compound & symmetry & system & functional & result & lab value \\
\hline
Ba2Sb3 & P21/c & neutral missing Sb atom, 4e site (0.41, 0.71, 0.67), under Sb-rich conditions & r2SCAN+rVV10 & ΔEf 1.3 eV & - \\
ZrTa2Ru & P4mm & - & r2SCAN meta-GGA & ρ(300 K) 18 μΩ·cm & - \\
Co2PdPtSi2 & P4mm & - & r2SCAN meta-GGA & interband ε2 at 0.5 eV 25; interband ε2 at 0.75 eV 16; interband ε2 at 1 eV 13; interband ε2 at 1.25 eV 14; interband ε2 at 1.5 eV 18; interband ε2 at 2 eV 16 & - \\
LaNiP & P63/mmc & - & r2SCAN meta-GGA & superconducting transition temperature for μ* = 0.10 0.17 K; superconducting transition temperature for μ* = 0.16 0.00 K & - \\
half-Heusler HfIrSb(110) & - & - & r2SCAN+rVV10 & surface EA (semi-local DFT) 3.05 eV; surface ionization potential (semilocal DFT) 4.47 eV & - \\
KPrPdO3 & C2/m & T/K = 300 & r2SCAN meta-GGA & frequency at 50% cumulative lattice thermal conductivity 52 cm^-1; frequency at 90% cumulative lattice thermal conductivity 191 cm^-1 & - \\
Li2CaMnCl6 & R3 & - & r2SCAN+U & size of the Mn NMR quadrupolar coupling CQ 1.49 MHz; frequency of the uppermost Mn NQR line 0.448 MHz & - \\
Ca3Au4Sn4 & Immm & - & r2SCAN meta-GGA & electric field gradient Vzz at Sn 5.14 ×10²¹ V/m²; asymmetry parameter of the electric field gradient at Sn 0.54 & - \\
Sc2Zn2Ge3 & C2/m & - & r2SCAN meta-GGA & first-neighbor distance r(Ge–Ge) 2.45 Å; minimum Zn–Ge interatomic distance 2.45 Å; minimum Sc–Ge interatomic distance 2.76 Å & - \\
Y2Pd3ZnAl4 & P-4m2 & - & r2SCAN meta-GGA & B0 108 GPa & - \\
ordered SnSe0.75S0.25 & P2/c & - & r2SCAN+rVV10 & electric field gradient Vzz at S -0.39 ×10²¹ V/m²; asymmetry parameter of the electric field gradient at S 0.81; size of the S NMR quadrupolar coupling CQ 0.647 MHz; frequency of the uppermost S NQR line 0.357 MHz & - \\
B1 BaO & - & +2.4% isotropic strain within the (001) plane & DFT (PBEsol) & softest optical mode frequency at q = 0 (negative if unstable) -71.14 cm^-1; mean high-frequency relative permittivity 4.252; n∞ (orientational average) 2.062; birefringence (ne − no) 0.027 & unstrained BaO (rock-salt, Fm-3m): refractive index = 1.98 (at 589 nm); unstrained BaO (rocksalt, Fm-3m): electronic permittivity = 3.83 \\